Calculated properties

RbLi2Bi intermetallic [#59]; r²SCAN+rVV10; magnetic moment: 0.00 μB/atom